- SrHfO3 [R3m]: PET-OMat-S+D3(BJ) (machine-learned potential) (remark: doubtful) unit cell volume (hexagonal axes) 209.2 Å³, number of formula units Z 3
- La₃Ir₂PtGa₃ [#189]: DFT-r2SCAN cell volume V (Z = 1) 189.6 Å³, volume per atom 21.07 Å³
- InGeTe2 [P4/mmm]: DFT-r2SCAN volume of the conventional unit cell 113.8 Å³, number of atoms in the cell 4, volume per atom 28.46 Å³
- RbKCl₂F₁₂ [#148]: PET-OMat-S (machine-learned potential) unit cell volume (hexagonal axes, 48 atoms) 771.8 Å³
- MnCoPtGa [#216]: DFT-r2SCAN unit cell volume (Z = 4) 213.9 Å³
- germanium diselenide [#72]: PBE+D3(BJ) unit cell volume 337.2 Å³, number of formula units Z 4
- SrTiO3 [P4mm]: DFT-PBE conventional cell volume (Z = 1) 61.61 Å³
- Li₂SnSe₃ [#9]: DFT-HSE06 volume of the unit cell 618.2 Å³, number of formula units Z 4
- InSb₃S₆ [#160]: DFT (LDA) unit cell volume (hexagonal axes) 671.0 Å³, number of atoms in the cell 30
- AgBiSF₂ [#63]: PBE0+SOC unit cell volume 403.6 Å³, number of formula units Z 4
- DyCoSn [#62]: DFT-PBEsol volume of the unit cell (Z = 4) 232.2 Å³
- CaZn [#221]: DFT-r2SCAN unit cell volume (Z = 1) 48.80 Å³, volume per atom 24.40 Å³